Mo8SiGe3 (space group No. 89) by AM05 -> volume of the conventional unit cell 177.4 Å³, number of formula units Z 1, volume per atom 14.78 Å³
CsRuP2O8 (space group No. 147) by r²SCAN -> unit cell volume 186.5 Å³, number of formula units Z 1, volume per atom 15.54 Å³
α-MoB2 (space group P6/mmm) by GGA-PBE -> volume of the conventional unit cell (3 atoms) 26.50 Å³, volume per atom 8.833 Å³
ordered GaAs0.5Sb0.5 (space group No. 156) by r²SCAN -> conventional cell volume (4 atoms) 103.2 Å³